Calculated properties

At the r2SCAN meta-GGA level, InTiY2N [P4/mmm] shows an E_hull of 66 meV per atom, a cohesion energy of 5.11 eV atom⁻¹, a density of states at the Fermi level of 0.36 per eV per atom, a bare Sommerfeld coefficient of 4.20 mJ/(mol K²) and a theoretical density of 5.87 g/cc.

According to r2SCAN+rVV10, non-crystalline Hf-Si-Sr-O (cation ratio Hf:Si:Sr = 52:32:16) (remark: a learned potential made the glass) has a phonon entropy S_ph (T = 300 K) of 2.33 k_B per atom and a zero-point energy per atom of 77.1 meV per atom.

According to r2SCAN meta-GGA, GaCoY2 [Amm2] has an E_hull of 106 meV per atom, a cohesion energy of 4.30 eV atom⁻¹, a density of states at the Fermi level of 0.95 per eV per atom, a bare Sommerfeld coefficient of 9.00 mJ/(mol K²) and a theoretical density of 5.71 g/cc.

At the r2SCAN meta-GGA level, defect zinc-blende Si3P4 shows a lowest zone-center optical phonon frequency (negative if imaginary) of 163.6 cm-1, an average linear thermal expansion coefficient at 300 K of 4.247 ×10⁻⁶ K⁻¹, a Grüneisen coefficient at a temperature of 300 K of 0.563, a molar heat capacity at constant pressure and 300 K of 142.10 J/(mol K) and a third-law entropy at 298.15 K of 139.72 J/(mol K).

According to PBEsol+DMFT, MgAgCu4Co2 [Pmm2] has a γ of 64.016 mJ/(mol K²).

At the PBEsol+DMFT level, MoW3 [Cmcm] shows a γ of 4.256 mJ/(mol K²).

According to r2SCAN meta-GGA, Ga4RhGd2Ge2 [I4/mmm] has an E_hull of 6 meV per atom, a cohesion energy of 4.32 eV atom⁻¹, a density of states at the Fermi level of 0.28 per eV per atom, a bare Sommerfeld coefficient of 5.94 mJ/(mol K²) and a theoretical density of 7.95 g/cc.

At the r2SCAN meta-GGA level, SnNiLa2N [P21/m] shows an E_hull of 32 meV per atom, a cohesion energy of 5.09 eV atom⁻¹, a density of states at the Fermi level of 0.34 per eV per atom, a bare Sommerfeld coefficient of 4.00 mJ/(mol K²), a theoretical density of 6.80 g/cc and an E_form (SOC) of -0.978 eV atom⁻¹.

According to r2SCAN+U, NiAgF3 [Cmcm] has a S_vib(50 K) of 14.5 J/(mol K), a S_vib(100 K) of 44.0 J/(mol K), a S_vib(200 K) of 99.0 J/(mol K), a S_vib(298 K) of 140.5 J/(mol K), a S_vib(600 K) of 222.0 J/(mol K) and a S_vib(1000 K) of 284.0 J/(mol K).

According to r2SCAN+rVV10, CrP2Se6 [R3] has an E_hull of 22 meV per atom, a cohesion energy of 3.29 eV atom⁻¹, a density of states at the Fermi level of 0.47 per eV per atom, a bare Sommerfeld coefficient of 9.99 mJ/(mol K²) and a theoretical density of 4.47 g/cc.

According to r2SCAN meta-GGA, Sr6AlRu2O12 [C2/m] has an E_hull of 1 meV per atom, a cohesion energy of 5.53 eV atom⁻¹, a density of states at the Fermi level of 0.28 per eV per atom, a bare Sommerfeld coefficient of 14.1 mJ/(mol K²) and a theoretical density of 5.59 g/cc.

At the PBEsol+DMFT level, Al3Co4Si [P4/mmm] shows a γ of 23.440 mJ/(mol K²).

According to PBEsol+DMFT, YNiSe [Amm2] has a γ of 5.052 mJ/(mol K²).

According to r2SCAN, harmonic, Hf19C12Te5 [P-62m] has a first phonon band gap edge ratio from r2SCAN (upper/lower, 1 when there is no gap) of 2.18, an E_ZPE (r2SCAN) of 51.3 meV per atom and a r²SCAN-calculated S_vib at 298 K of 972 J/(mol K).

At the r2SCAN meta-GGA level, ScAu2In2 [Pmmn] shows an E_hull of 31 meV per atom, a cohesion energy of 3.70 eV atom⁻¹, a density of states at the Fermi level of 0.27 per eV per atom, a bare Sommerfeld coefficient of 3.15 mJ/(mol K²), a theoretical density of 10.24 g/cc and an E_form (SOC) of -0.589 eV atom⁻¹.

At the PBEsol+DMFT level, Nb2Te [P4/nmm] shows a γ of 6.720 mJ/(mol K²).